Computed values

cubic Cd3ZnTe4 (P-43m) by Stillinger-Weber (force field) -> cell volume V 260.2 Å³, number of formula units Z 1
tetragonal Al6Ir4NbTa (I4/mmm) by PBEsol -> volume of the unit cell 344.4 Å³, number of formula units Z 2
tetragonal SnZn2GeP4 (I-4) by HSE06 -> conventional cell volume 343.0 Å³, number of atoms in the cell 16
orthorhombic BaGe2O5 (Cmce) by r2SCAN -> unit cell volume (64 atoms) 786.6 Å³
tetragonal AgEuTeF (P4/nmm) by HSE06 -> unit cell volume 182.1 Å³, number of atoms in the cell 8
tetragonal SnNb2 (I4/mmm) by r2SCAN -> unit cell volume (Z = 2) 114.8 Å³
orthorhombic AlPdPt2 (Fmmm) by MACE-MPA-0 (machine-learned potential) -> cell volume V (32 atoms) 483.5 Å³
monoclinic Sc6C2AsSe3 (C2/m) by r2SCAN -> cell volume 426.2 Å³, number of formula units Z 2
BaSrBiSbO6 (Cm) by PBEsol -> volume of the unit cell (20 atoms) 302.5 Å³
tetragonal Zn2AgHf2 (P4/mbm) by r2SCAN -> cell volume (Z = 2) 177.4 Å³, volume per atom 17.74 Å³
tetragonal Co2NbTi3 (P4/mmm) by r2SCAN -> unit cell volume 86.38 Å³, number of atoms in the cell 6, volume per atom 14.40 Å³
monoclinic Mn2Cu2Rb2Te3S (C2) by HSE06 (remark: not the ground state) -> unit cell volume 567.2 Å³, number of atoms in the cell 20
orthorhombic Ga2Al2YSr (Imm2) by HSE06 -> unit cell volume (12 atoms) 256.0 Å³
ScGaF6 (R-3) by PW91 -> volume of the conventional unit cell (hexagonal axes, Z = 3) 352.9 Å³
tetragonal Zn4Se3Te (I-42m) by Stillinger-Weber (force field) -> cell volume V 388.6 Å³, number of formula units Z 2, volume per atom 24.29 Å³
rhombohedral InKO2 (R-3m) by r2SCAN+rVV10 -> volume of the conventional unit cell (hexagonal axes, 12 atoms) 171.5 Å³